Formula & Symmetry & Case & Method & Yellowness b* & Chroma C* & Share of sunlight that a flat surface absorbs [%] & Transmittance of daylight through a film 10 nm thick [%] & Width of the hyperbolic range of photon energy [eV] & Contrast of the reflectance between polarisations at 633 nm [points] \\
\hline
Er$_6$Ga$_2$Al & Pnma & wavelength: 633, thickness: 10 & r²SCAN+rVV10 & 5 & 5 & 43 & 25 & 0.00 & 8 \\